Calculated properties

diamond-cubic Ge, 600 K / DFT-r2SCAN / cubic forces at classical thermal displacements percent of harmonic: 21 / four phonon percent of heat carrying phonons scattering: 17 / tunnelling percent of conductivity: 1
Sr3Ni2O5 (Immm), 600 K / r2SCAN+U / cubic forces at classical thermal displacements percent of harmonic: 24 / four phonon percent of heat carrying phonons scattering: 15 / tunnelling percent of conductivity: 12
sulvanite Cu3NbSe4 (P-43m), 300 K / DFT-r2SCAN / cubic forces at classical thermal displacements percent of harmonic: 18 / four phonon percent of heat carrying phonons scattering: 12 / tunnelling percent of conductivity: 1
SmCrS3 (Pnma), 600 K / DFT-r2SCAN / cubic forces at classical thermal displacements percent of harmonic: 22 / four phonon percent of heat carrying phonons scattering: 10 / tunnelling percent of conductivity: 12
CuScS2 (P3m1), 300 K / DFT-r2SCAN / cubic forces at classical thermal displacements percent of harmonic: 21 / four phonon percent of heat carrying phonons scattering: 11 / tunnelling percent of conductivity: 4
ZnAl2TeSe3 (P1), 600 K / r2SCAN+rVV10 / cubic forces at classical thermal displacements percent of harmonic: 25 / four phonon percent of heat carrying phonons scattering: 14 / tunnelling percent of conductivity: 2
CaIn2P2 (P63/mmc), 600 K / DFT-r2SCAN / cubic forces at classical thermal displacements percent of harmonic: 27 / four phonon percent of heat carrying phonons scattering: 10 / tunnelling percent of conductivity: 5
Ga2Te5 (Cmc21), 600 K / r2SCAN+rVV10 / cubic forces at classical thermal displacements percent of harmonic: 26 / four phonon percent of heat carrying phonons scattering: 17 / tunnelling percent of conductivity: 8
hexagonal YGaO3 (P63cm), 300 K / DFT-r2SCAN / cubic forces at classical thermal displacements percent of harmonic: 15 / four phonon percent of heat carrying phonons scattering: 4 / tunnelling percent of conductivity: 7
IrF4 (Fdd2), at 300 K / DFT-r2SCAN / cubic forces at classical thermal displacements percent of harmonic: 17 / four phonon percent of heat carrying phonons scattering: 13 / tunnelling percent of conductivity: 4
Mg14CoVO16 (P4/mmm), 300 K / r2SCAN+U / cubic forces at classical thermal displacements percent of harmonic: 13 / four phonon percent of heat carrying phonons scattering: 5
BeSiSb2 (I-42d), at 600 K / r2SCAN+rVV10 / cubic forces at classical thermal displacements percent of harmonic: 22 / four phonon percent of heat carrying phonons scattering: 31 / tunnelling percent of conductivity: 1
Na4IrO4 (I4/m), at 300 K / DFT-r2SCAN / cubic forces at classical thermal displacements percent of harmonic: 22 / four phonon percent of heat carrying phonons scattering: 12 / tunnelling percent of conductivity: 6
La4CuO7 (C2/m), 600 K / DFT-r2SCAN / cubic forces at classical thermal displacements percent of harmonic: 21 / four phonon percent of heat carrying phonons scattering: 18 / tunnelling percent of conductivity: 27
Mn3(BO3)2 (Pnnm), at 600 K / r2SCAN+U / cubic forces at classical thermal displacements percent of harmonic: 20 / four phonon percent of heat carrying phonons scattering: 13 / tunnelling percent of conductivity: 25
MnGaNbO6 (P42nm), 600 K / r2SCAN+U / cubic forces at classical thermal displacements percent of harmonic: 19 / four phonon percent of heat carrying phonons scattering: 11 / tunnelling percent of conductivity: 22